Computed values

Sc10C3O8 [P-1]
functional: r2SCAN
unit cell volume (Z = 1): 249.3 Å³

cesium silver iodide Cs3Ag2I7 [#139]
functional: r2SCAN+rVV10
volume of the unit cell: 998.4 Å³
number of formula units Z: 2

molybdenum iron gallium carbide MoFeGaC [#164]
functional: PET-OMat-S (machine-learned potential)
unit cell volume: 96.94 Å³
number of atoms in the cell: 8
volume per atom: 12.12 Å³

LaTa3O9 [Cmcm]
functional: r2SCAN+rVV10
unit cell volume (52 atoms): 694.2 Å³

Li2HgSiS2Se2 [#39]
functional: r2SCAN
volume of the unit cell (32 atoms): 723.4 Å³
volume per atom: 22.61 Å³

C10H18CuN6S2 [#2]
functional: r2SCAN+rVV10
unit-cell volume: 675.6 Å³
number of formula units Z: 2

In3Te4 [R-3m]
functional: HSE06+D3(BJ)
unit cell volume (hexagonal axes, 21 atoms): 609.5 Å³

intermetallic Ag5Cu2Au [#25]
functional: PBEsol
cell volume: 123.8 Å³
number of formula units Z: 1
volume per atom: 15.47 Å³

WReS3Se [#156]
functional: PBE+D3(BJ)
unit cell volume: 108.0 Å³
number of formula units Z: 1

rock-salt ZrN [Fm-3m]
functional: PBEsol
unit-cell volume (Z = 4): 94.49 Å³
volume per atom: 11.81 Å³

Ra2LuPaO6 [C2/m]
functional: r2SCAN
conventional cell volume (Z = 2): 338.6 Å³

molybdenum cadmium indium fluoride MoCdInF6 [#149]
functional: r2SCAN
cell volume: 163.5 Å³
number of atoms in the cell: 9

intermetallic Y3Mg3Rh2Al [#189]
functional: r2SCAN
unit cell volume (9 atoms): 194.0 Å³

CO2 (carbon dioxide) [#154]
functional: r2SCAN
unit cell volume: 64.06 Å³
number of formula units Z: 3

potassium gold sulfide KAu3S2 [#198]
functional: HSEsol
conventional cell volume: 768.7 Å³
number of atoms in the cell: 24

(NH4)2MnCl4·2H2O [#121]
functional: r2SCAN+U+rVV10
unit-cell volume: 443.9 Å³
number of formula units Z: 2

SrHfO3 (strontium hafnate) [#46]
functional: HSE06
unit cell volume (Z = 4): 298.0 Å³
volume per atom: 14.90 Å³

Sc2ZrTi3Nb2C8 [#12]
functional: r2SCAN+rVV10
unit cell volume: 360.2 Å³
number of atoms in the cell: 32
volume per atom: 11.26 Å³

silver beryllium indium telluride AgBe2InTe4 [#121]
functional: HSE06+D3
cell volume V (Z = 2): 421.8 Å³

intermetallic Zr2VMo [#166]
functional: r2SCAN
volume of the conventional unit cell (hexagonal axes): 226.3 Å³
number of atoms in the cell: 12

TiSi5C6 [#156]
functional: MS-B86bl
unit-cell volume (12 atoms): 131.1 Å³

CaO (quicklime) [#216]
functional: PBEsol
unit cell volume: 139.8 Å³
number of atoms in the cell: 8

hafnium tantalum selenide Hf2TaSe6 [#12]
functional: r2SCAN+rVV10
unit cell volume: 442.3 Å³
number of formula units Z: 2
volume per atom: 24.57 Å³

ordered Sr0.7Ca0.3 [#2]
functional: r2SCAN+D3(BJ)
cell volume: 511.6 Å³
number of atoms in the cell: 10
volume per atom: 51.16 Å³